La3Rh2B2P3 (I4/mmm) by r2SCAN => unit cell volume (Z = 2) 390.8 Å³, volume per atom 19.54 Å³
CdIrNiGa (F-43m) by vdW-DF-C09 => volume of the conventional unit cell 231.4 Å³, number of formula units Z 4
CrMoNi8 (P4/m) by PBEsol => unit cell volume 108.3 Å³, number of formula units Z 1
LiSrNb2O6F (I-4m2) by r2SCAN => volume of the conventional unit cell 297.7 Å³, number of atoms in the cell 22, volume per atom 13.53 Å³
Nb2TeSe3 (P3m1) by BEEF-vdW => cell volume V 146.1 Å³, number of atoms in the cell 6
C10H8O6Zn (C2/c) by r²SCAN+rVV10 => volume of the conventional unit cell (Z = 4) 1001 Å³
SiAsH5 (Cmc21) by r²SCAN+D4 => unit cell volume 416.9 Å³, number of atoms in the cell 28
C6H6N2O4S (Cc) by r²SCAN+D3(BJ) => cell volume V 757.8 Å³, number of formula units Z 4
BSiPN4 (R3) by r2SCAN => volume of the conventional unit cell (hexagonal axes, Z = 3) 246.1 Å³
MoIr (R-3m) by r²SCAN+rVV10 => volume of the conventional unit cell (hexagonal axes, Z = 3) 88.14 Å³
AlPS4 (aluminum thiophosphate) (I-4) by r2SCAN => unit cell volume (12 atoms) 272.3 Å³
LaCuOSe (lanthanum copper oxyselenide) (P4/nmm) by BLYP => unit cell volume (8 atoms) 157.1 Å³, volume per atom 19.64 Å³
LaFe4Si2 (I4/mmm) by r2SCAN => unit cell volume 203.8 Å³, number of atoms in the cell 14, volume per atom 14.56 Å³
TlAsS2 (P21/c) by B3LYP (remark: it relaxed far from the starting structure) => unit-cell volume (32 atoms) 1075 Å³, volume per atom 33.58 Å³
La2SnO5 (Pbam) by SevenNet-0 (machine-learned potential) => cell volume (Z = 2) 221.5 Å³, volume per atom 13.84 Å³
CsLiHg2S3 (R3m) by r²SCAN+rVV10 => unit cell volume (hexagonal axes, Z = 3) 540.8 Å³, volume per atom 25.75 Å³
KRb2YI6 (R-3) by LAK => volume of the conventional unit cell (hexagonal axes) 1467 Å³, number of atoms in the cell 30
TiGe3 (Cmcm) by rVV10 => unit cell volume (Z = 4) 283.0 Å³
Fr3CoO3(O2) (Ima2) by r²SCAN+U => unit cell volume 1011 Å³, number of formula units Z 4
Mn2NbMoO8 (Pm) by PBE => unit cell volume (Z = 1) 132.7 Å³, volume per atom 11.06 Å³
Ga3P2As (P3m1) by PET-OMat-S (machine-learned potential) => unit-cell volume 130.9 Å³, number of atoms in the cell 6
MgZrIr6Si4 (P6/mmm) by PBE => unit cell volume 191.5 Å³, number of formula units Z 1
TaW4Mo (P-3m1) by WC => cell volume (6 atoms) 96.23 Å³
W31N48 (P-31m) by BEEF-vdW => cell volume V (Z = 1) 882.4 Å³, volume per atom 11.17 Å³